First-principles data

KTlO (C2/m) by G0W0 with spin-orbit coupling -> theoretical bandgap 2.4 eV
UPt4Hg (F-43m) by PBE -> enthalpy of formation -0.5 eV atom⁻¹
Na3DyCl6 (P2_1/c) by r2SCAN+rVV10 (remark: without LO-TO splitting) -> highest Γ-point phonon frequency 279 cm^-1
CaMg2OsH8 (P-3m1) by r²SCAN -> atomic volume 10 Å3/atom